MgCdZnHgTe4 in Pmm2 | GGA-PBEsol | volume of the unit cell: 260.1 Å³ | number of formula units Z: 1
NaFeIr2O8 in P2 | r2SCAN+U | unit cell volume: 132.7 Å³ | number of atoms in the cell: 12